GGA-PBEsol predicts that hexagonal MnOs3B8 in P6_3/mmc has an electron-phonon resistivity at 300 K along the direction of highest conductivity of 8.22 μΩ cm, an electrical resistivity anisotropy ratio (max/min) of 3.70, a resistivity due to phonon scattering at 77 K, calculated with Ziman's formula of 1.53 μΩ cm, a temperature coefficient of the phonon-limited resistivity at 300 K of 0.422 % per K, a Drude transport lifetime τ_tr at T = 300 K of 19.2 fs and an unscreened plasma energy ħω_p calculated with the PBEsol functional of 3.99 eV.

r²SCAN gives rhombohedral Mg2Ni9Ga8 in R-3m an electron-phonon resistivity at 300 K along the direction of highest conductivity of 4.01 μΩ cm, an electrical resistivity anisotropy ratio (max/min) of 7.54, an electrical resistivity due to phonon scattering at 77 K, calculated with Ziman's formula and the r2SCAN functional of 1.38 μΩ cm, a phonon-limited (1/ρ)(dρ/dT) at T = 300 K from r2SCAN of 0.367 % per K, a Drude relaxation time at 300 K (r2SCAN) of 21.5 fs and a plasma energy ħω_p (r2SCAN) of 4.89 eV.

GGA-PBEsol gives tetragonal Fe4Ni5 in I4/mmm an electron-phonon resistivity at 300 K along the direction of highest conductivity of 2.68 μΩ cm, a mean spin polarization of the phonon-limited electrical conductivity of 84 %, an absolute value of the average spin polarisation of the phonon-limited current of 84 % and a maximum current spin polarization in any direction (electron–phonon scattering only) of 93 %.

r²SCAN gives Ti2GaC MAX phase in P6_3/mmc an electron-phonon resistivity at 300 K along the direction of highest conductivity of 10.80 μΩ cm.

GGA-PBEsol predicts that monoclinic Hf5TaC6 in C2/m has an electron-phonon resistivity at 300 K along the direction of highest conductivity of 13.05 μΩ cm, an electrical resistivity anisotropy ratio (max/min) of 1.07, a resistivity due to phonon scattering at 77 K, calculated with Ziman's formula of 1.25 μΩ cm, a temperature coefficient of the phonon-limited resistivity at 300 K of 0.493 % per K, a Drude transport lifetime τ_tr at T = 300 K of 16.5 fs and an unscreened plasma energy ħω_p calculated with the PBEsol functional of 4.69 eV.

r²SCAN gives Li3Cd in I4/mmm an electron-phonon resistivity at 300 K along the direction of highest conductivity of 11.54 μΩ cm.